DFT results

crystal & functional & remark & calculated insulator gap [eV] \\
\hline
amorphous Mg1O0.73N0.18 on 4H-SiC & dielectric-dependent PBE0 & a learned potential made the glass & 3.819 \\
a-Zr$_{0.8}$Sc$_{0.2}$O$_{1.9}$ on top of Ge & dielectric-dependent PBE0 & a learned potential made the glass; this method failed its lab check & 5.725 \\
amorphous P0.6Mg0.4O1.9 on 4H-SiC & dielectric-dependent PBE0 & a learned potential made the glass & 9.176 \\
a-Hf$_{0.8}$Y$_{0.2}$O$_{1.16}$N$_{0.5}$ on top of 1L WS$_{2}$ & dielectric-dependent PBE0 & a learned potential made the glass; this method failed its lab check & 4.269 \\